Simulation summary

I4/mmm NbGa3(001) on R-3m Bi2Te3(0001) was studied in r2SCAN+rVV10, where its shortest interatomic distance across the interface equals 2.88 angstrom. P63/mmc WB2(10-12) on P21/c Ba2TiO4(001) was studied in r2SCAN+rVV10, where its shortest interatomic distance across the interface equals 1.99 angstrom and its interface dipole potential equals 2.47 eV. Within r2SCAN+rVV10, a P4_2/mnm RuO2(100)/Pnma YF3(010) junction is found to have a shortest interatomic distance across the interface of 2.07 angstrom and an interface dipole potential of -0.32 eV. a P6_3/mmc Re(0001)/R-3c Ga2O3(01-12) junction, lattice match 2 was studied in r2SCAN+rVV10, where its shortest interatomic distance across the interface equals 2.03 angstrom and its interface dipole potential equals 0.706 eV. Within r2SCAN+rVV10, a Fm-3m Rh(110)/Pnma GdGaO3(100) junction is found to have a shortest interatomic distance across the interface of 1.98 angstrom and an interface dipole potential of -0.0640 eV. Within r2SCAN+rVV10, F-43m CuBr(100) on P-4m2 InGaP2(001) [zincblende (100)], fit 4 is found to have a shortest interatomic distance across the interface of 2.16 angstrom. a P2_1/m MoTe2(001)/R3m GeTe(11-20) junction was studied in r2SCAN+rVV10, where its shortest interatomic distance across the interface equals 3.47 angstrom and its interface dipole potential equals -0.05 eV. Pm-3m NbIr3(110) on Ia-3 Gd2O3(110) was studied in r2SCAN+rVV10, where its shortest interatomic distance across the interface equals 1.94 angstrom and its interface dipole potential equals 2.06 eV. an I4_1/amd Mo2N(101)/I-42m Zr3GeO8(101) junction was studied in r2SCAN+rVV10, where its shortest interatomic distance across the interface equals 1.95 angstrom and its interface dipole potential equals 0.08 eV. a P6/mmm LaGa2(0001)/Pna2_1 MgSiN2(010) junction was studied in r2SCAN+rVV10, where its shortest interatomic distance across the interface equals 2.32 angstrom and its interface dipole potential equals -0.40 eV. a Fm-3m NdSe(100)/Fm-3m Rb2O(100) junction was studied in r2SCAN+rVV10, where its shortest interatomic distance across the interface equals 3.48 angstrom and its interface dipole potential equals 1.00 eV. a Fm-3m Al(100)/Cmc2_1 Mg2PN3(100) junction was studied in r2SCAN+rVV10, where its shortest interatomic distance across the interface equals 1.94 angstrom and its interface dipole potential equals 2.44 eV. P-31c Ti6O(10-11) on I-4 ZnGa2S4(100) was studied in r2SCAN+rVV10, where its shortest interatomic distance across the interface equals 2.29 angstrom and its interface dipole potential equals -1.57 eV. a P4/mmm MnPt(101)/C2/c CaGa4O7(100) junction was studied in r2SCAN+rVV10, where its shortest interatomic distance across the interface equals 1.88 angstrom and its interface dipole potential equals -0.28 eV. a P4/nmm NdSF(001)/P-43m Cu3VSe4(100) junction was studied in r2SCAN+rVV10, where its shortest interatomic distance across the interface equals 2.32 angstrom. Within r2SCAN+rVV10, a Pm-3m ErMg(100)/I4_1md NbAs(001) junction is found to have a shortest interatomic distance across the interface of 2.98 angstrom. a Pnma PdSi(011)/P6_3/mmc YCuO2(10-10) junction was studied in r2SCAN+rVV10, where its shortest interatomic distance across the interface equals 1.66 angstrom and its interface dipole potential equals 1.59 eV. a R-3m Sb(01-15)/R-3 ZnPtF6(12-32) junction was studied in r2SCAN+rVV10, where its shortest interatomic distance across the interface equals 2.68 angstrom and its interface dipole potential equals -2.43 eV. a Fm-3m Ir(110)/C2/m Zn2V2O7(021) junction was studied in r2SCAN+rVV10, where its shortest interatomic distance across the interface equals 1.98 angstrom and its interface dipole potential equals -0.488 eV. Within r2SCAN+rVV10, a F-43m BN(100)/P4_12_12 SiO2(001) junction is found to have a shortest interatomic distance across the interface of 1.36 angstrom and an interface dipole potential of -1.70 eV. Within r2SCAN+rVV10, a P-6m2 MoP(10-10)/I4_1/amd GdVO4(110) junction is found to have a shortest interatomic distance across the interface of 1.65 angstrom and an interface dipole potential of 0.67 eV. Within r2SCAN+rVV10, a Cmcm Pd3Te2(010)/R-3m NaTmS2(10-14) junction is found to have a shortest interatomic distance across the interface of 2.43 angstrom and an interface dipole potential of 0.74 eV. Within r2SCAN+rVV10, a P4_2/mnm TaO2(101)/P6_3/mmc CuAlO2(11-20) junction, lattice match 2 is found to have a shortest interatomic distance across the interface of 1.81 angstrom and an interface dipole potential of 0.895 eV. a Fm-3m ScAs(100)/P4_2/mnm TaO2(110) junction was studied in r2SCAN+rVV10, where its shortest interatomic distance across the interface equals 2.13 angstrom and its ΔΦ (ScAs relative to TaO2) equals 0.79 eV. Within r2SCAN+rVV10, a P6_3/mmc RhTe(10-11)/P-1 Mg2V2O7(001) junction is found to have a shortest interatomic distance across the interface of 2.12 angstrom and an interface dipole potential of 0.09 eV. Within r2SCAN+rVV10, an I4/mcm TiSb2(112)/I4/mcm KInTe2(211) junction is found to have a shortest interatomic distance across the interface of 2.80 angstrom and an interface dipole potential of 0.72 eV. a R-3m PtCoO2(01-12)/P6_3mc InN(11-20) junction was studied in r2SCAN+rVV10, where its shortest interatomic distance across the interface equals 1.99 angstrom and its interface dipole potential equals 0.51 eV. a P6/mmm NbB2(0001)/R-3m LiRhO2(0001) junction was studied in r2SCAN+rVV10, where its shortest interatomic distance across the interface equals 2.23 angstrom and its interface dipole potential equals 3.59 eV. Within r2SCAN+rVV10, a Fm-3m Cu(110)/Pnma GdScO3(100) junction is found to have a shortest interatomic distance across the interface of 1.93 angstrom and an interface dipole potential of 0.959 eV. Within r2SCAN+rVV10, P63/mmc Hf(0001) on P-4m2 Si3Ge(112) [diamond structure (110)] is found to have a shortest interatomic distance across the interface of 2.56 angstrom and an interface dipole potential of -0.06 eV. a C2/m TaSb2(001)/P2_1/c As2Se3(010) junction was studied in r2SCAN+rVV10, where its shortest interatomic distance across the interface equals 2.47 angstrom and its interface dipole potential equals -1.07 eV. Within r2SCAN+rVV10, a P3_221 SiO2(10-10)/Pna2_1 MgSiN2(010) junction is found to have a shortest interatomic distance across the interface of 1.68 angstrom.